With r²SCAN, we obtain for SrAgAl2 in R3m a width of the hyperbolic frequency range of 0.00 eV and a mean interband ε″ (800–2500 nm) of 21.
Calculations on SrZn2GaSn in I4mm with r²SCAN yield a DOS(E_F) of 0.23 per eV per atom.
Calculations on K2CuAgHf2Se6 in Amm2 (in the unit cell of K2CuAgHf2S6) with r²SCAN yield a mean nearest-neighbour distance of 2.597 Å and an average Se-site bond length (first coordination sphere) of 2.590 Å.
Calculations on negative charge carriers (e⁻) in rubidium hexafluoroplatinate(IV) (Rb2PtF6) in P-3m1 with HSE06+SOC (remark: The electrons are so heavy that they may hop rather than move in bands, which the calculation assumes) yield a Seebeck coefficient at 900 K and a carrier concentration of 1e+18 cm⁻³ of -841 μV K⁻¹, a Seebeck coefficient at 900 K and a carrier concentration of 1e+19 cm⁻³ of -643 μV K⁻¹, a Seebeck coefficient at 900 K and a carrier concentration of 1e+20 cm⁻³ of -444 μV K⁻¹ and a Seebeck coefficient at 900 K and a carrier concentration of 1e+21 cm⁻³ of -243 μV K⁻¹.
With r²SCAN+rVV10, we obtain for a small hole polaron in αII-vanadyl phosphate a trapping energy of 0.22 eV, an energy level above the valence band maximum of 0.79 eV and a lattice distortion energy of 0.57 eV.
With HSE06+SOC, we obtain for p-type conduction in copper aluminum zirconium sulfide CuAlZrS4 in Imma a Seebeck coefficient at 600 K and a carrier concentration of 1e+18 cm⁻³ of 651 μV K⁻¹, a Seebeck coefficient at 600 K and a carrier concentration of 1e+19 cm⁻³ of 454 μV K⁻¹, a Seebeck coefficient at 600 K and a carrier concentration of 1e+20 cm⁻³ of 261 μV K⁻¹ and a Seebeck coefficient at 600 K and a carrier concentration of 1e+21 cm⁻³ of 97 μV K⁻¹.
Calculations on TaPtGe in Pnma with r²SCAN+SOC yield a near-Fermi-level density of states (DOS, window half-width ≈ 0.4 eV) of 0.487 states/eV per atom.
With r²SCAN+rVV10, we obtain for hafnium tantalum germanium oxide glass (Ta/(Hf+Ta+Ge) = 0.18, Ge/(Hf+Ta+Ge) = 0.08) (remark: a learned potential made the glass) a mean Born charge of Ge of 3.82 e, a mean Born charge of Hf of 5.06 e, a mean Born charge of O of -2.42 e and a mean Born charge of Ta of 5.58 e.
Calculations on potassium(110) bonded to Sr-terminated strontium zirconate (101) with r²SCAN+rVV10 with HSE06 band edges yield a Φ_Bn of 1.24 eV.
With r²SCAN+rVV10 with HSE06 band edges, we obtain for a Fm-3m strontium oxide (100)/F-43m boron nitride (100) junction a valence band offset of SrO with respect to BN of -3.17 eV and a conduction band offset of SrO with respect to BN of -4.19 eV.
Calculations on ordered Hf0.5Ti0.5Ni2 in F-43m with r²SCAN yield an average QTAIM charge of Hf of 1.50 e, an average QTAIM charge of Ti of 1.35 e and an average QTAIM charge of Ni of -0.71 e.
With r²SCAN+U, we obtain for MnP4O12 in P21 a CBM effective mass of 9.40 m_0.